| Compound | Space group | Method | Remark | Result |
|---|---|---|---|---|
| trigonal SrMoTeO₆ | P312 | MS-PBEl | - | cell volume 138.1 Å³; number of formula units Z 1 |
| trigonal MoReP₂ | P3̄m1 | LDA | - | cell volume (4 atoms) 55.23 Å³ |
| pyrite-type ruthenium disulfide | Pa3̄ | PET-OMAD-S (machine-learned potential) | - | cell volume (Z = 4) 173.6 Å³; volume per atom 14.47 Å³ |
| monoclinic LuYO₃ | Cm | r2SCAN | - | cell volume 267.4 Å³; number of atoms in the cell 20 |
| rhombohedral K₆PdPb₂ | R3̄m | r2SCAN | - | cell volume (hexagonal axes, 27 atoms) 1096 Å³; volume per atom 40.58 Å³ |
| monoclinic Sr₂Bi₂O₇ | C2/m | HSE06 | - | cell volume 427.1 Å³; number of formula units Z 2 |
| hexagonal TiHf₂B₆ | P6/mmm | r2SCAN-L | - | cell volume 85.34 Å³; number of formula units Z 1 |
| Gd3Y3Fe23 | R3m | PBE+U | - | cell volume (hexagonal axes) 1311 Å³; number of formula units Z 3 |
| cubic cadmium oxide (CdO) | Fm3̄m | LDA+U | - | cell volume (8 atoms) 100.9 Å³; volume per atom 12.61 Å³ |
| PdGeAs2 | P-3m1 | r2SCAN+rVV10 | - | cell volume (Z = 1) 75.72 Å³ |
| tetragonal CaPt₂Au₄ | I4/mmm | r2SCAN | - | cell volume (Z = 2) 259.7 Å³ |
| monoclinic Co₂PtCu₈ | C2/m | MACE-MPA-0 (machine-learned potential) | - | cell volume (Z = 2) 269.4 Å³ |
| ordered Hf₀.₅Zr₀.₅O₂ | R3̄m | revTPSS | - | cell volume (hexagonal axes) 196.1 Å³; number of atoms in the cell 18 |
| MgHgNiF6 | P-31c | r2SCAN+U | - | cell volume (Z = 2) 230.8 Å³; volume per atom 12.82 Å³ |
| trigonal BaCaRu₂O₆ | P3m1 | r2SCAN | - | cell volume 141.1 Å³; number of formula units Z 1 |
| wolframite-type MgMoO4 | P2/c | PET-OMAD-S (machine-learned potential) | - | cell volume (Z = 2) 130.6 Å³; volume per atom 10.89 Å³ |
| AgBiP2Se6 | R-3 | r2SCAN+rVV10 | - | cell volume (hexagonal axes, 60 atoms) 1540 Å³; volume per atom 25.67 Å³ |
| orthorhombic InAg₃O₂ | Cmme | PET-OMat-S (machine-learned potential) | doubtful: it relaxed to a cell whose proportions differ from the given one's by over 8% | cell volume 471.9 Å³; number of formula units Z 4; volume per atom 19.66 Å³ |
| monoclinic BaBiO₂(NO₃) | Cm | r2SCANh | - | cell volume 529.0 Å³; number of formula units Z 4 |
| CaPtAs | Pmc21 | r2SCAN | - | cell volume (Z = 4) 255.6 Å³ |
| tetragonal PdPt₅P | P4/mmm | r2SCAN | - | cell volume 106.8 Å³; number of atoms in the cell 7 |
| monoclinic Ga₂Se₅ | C2/m | vdW-DF3-opt2 | - | cell volume 344.7 Å³; number of formula units Z 2 |
| triclinic Cs₈Fe₈SnSi₁₅O₄₈ | P1 | r2SCAN+U | - | cell volume (80 atoms) 1349 Å³; volume per atom 16.86 Å³ |
| rhombohedral Mg₂HgZn₂Te₅ | R3m | r2SCAN | - | cell volume (hexagonal axes, 30 atoms) 959.9 Å³; volume per atom 32.00 Å³ |
| monoclinic HfTiSe₂Te₂ | Pm | r2SCAN+D3(BJ) | - | cell volume 157.9 Å³; number of formula units Z 1; volume per atom 26.32 Å³ |
| orthorhombic niobium disilicide (NbSi₂) | Cmcm | PET-OMat-S (machine-learned potential) | - | cell volume (Z = 4) 181.3 Å³ |
| La4Pt2Au | Fdd2 | r2SCAN | - | cell volume 1580 Å³; number of formula units Z 8; volume per atom 28.22 Å³ |
| hexagonal Nb₄ZnAlN₂ | P6̄m2 | r2SCAN+D3(BJ)-ATM+SOC | - | cell volume (8 atoms) 110.9 Å³ |
| monoclinic BaMnV₂O₈ | C2/m | r2SCAN+U | - | cell volume 349.7 Å³; number of atoms in the cell 24 |
| WZ indium arsenide | - | PET-MAD-S 1.6 (machine-learned potential) | - | cell volume (4 atoms) 113.7 Å³ |
| NaNiMoF6 | P321 | r2SCAN+U | - | cell volume (Z = 3) 350.2 Å³ |
| orthorhombic WMoGe₂Si₂ | Amm2 | r2SCAN | - | cell volume 170.5 Å³; number of atoms in the cell 12; volume per atom 14.21 Å³ |